Computed values

Task: estimate the DFT (r2SCAN) result for hexagonal Zr5Sn3N [P6_3/mcm].
Answer: cell volume 357.7 Å³ and number of atoms in the cell 18